DFT results

[r²SCAN] amorphous Al55Hf40Sr5 oxide (remark: a learned potential made the glass): low-frequency dielectric constant = 13.101
[r²SCAN] a-B11.1Si9.6Mg8.9P7.4O63.1 (remark: a learned potential made the glass): low-frequency dielectric constant = 4.654
[r²SCAN] a-Al26.2Si9.9B1.9O62 (remark: a learned potential made the glass): low-frequency dielectric constant = 6.876
[r²SCAN] amorphous germanium-tellurium-selenium (34 at.% Ge, 40 at.% Te and 26 at.% Se) (remark: a learned potential made the glass): low-frequency dielectric constant = 16.674